DFT results

Crystal & Space group & System & Method & Linear specific heat coefficient γ [mJ/(mol K²)] \\
\hline
Ta5Ti3 & Im-3m & - & PBEsol+DMFT & 39.232 \\
Al4Rh & R-3m & - & PBEsol+DMFT & 6.965 \\
CCrTa & P3m1 & - & PBEsol+DMFT & 3.741 \\
HfTi2S5Se & P3m1 & - & PBEsol+DMFT & 1.062 \\
SeV & Pnma & - & PBEsol+DMFT & 3.602 \\
Ni3AgSb2Bi & Cm & - & PBEsol+DMFT & 8.540 \\
C4Ca3Fe4La & I4mm & - & PBEsol+DMFT & 23.98 \\
TaNbSi & Fmmm & - & PBEsol+DMFT & 3.870 \\
Mo5NbRh2 & P-4m2 & - & PBEsol+DMFT & 26.664 \\
NbSi & Cmcm & - & PBEsol+DMFT & 2.986 \\
Pd4Ag3 & I4/mmm & on the lattice of Au4Ag3 & PBEsol+DMFT & 9.863 \\
TiPtGe & P4/nmm & +0.75% biaxial strain in the (001) plane & PBEsol+DMFT & 1.770 \\
D022 InPd3 & - & +3.6% shear strain between [100] and [001] & PBEsol+DMFT & 2.904 \\
Ru9Al & P-6m2 & - & PBEsol+DMFT & 20.93 \\
LaNiGa3 & I4mm & - & PBEsol+DMFT & 5.675 \\
BaCoMnP2 & - & (100) thin film, about 8 Å thick, with Ti for the outermost Mn & PBEsol+DMFT & 27.475 \\
VTe2 & P63mc & - & PBEsol+DMFT & 20.991 \\
Hf2TaNiSi4 & Pmm2 & - & PBEsol+DMFT & 10.616 \\
FeGe2IrSr & I-4m2 & - & PBEsol+DMFT & 22.660 \\
TiCoGe & P-6m2 & - & PBEsol+DMFT & 12.816 \\
AlSbTi4 & C2/m & (110) surface plane, 3.4 Å film & PBEsol+DMFT & 31.218 \\
Cd2Ni3Pd3 & P-6m2 & 1 + 1 superlattice & PBEsol+DMFT & 75.192 \\
NTiZr2 & Immm & - & PBEsol+DMFT & 7.964 \\
CrPt4Rh & Cm & - & PBEsol+DMFT & 45.624 \\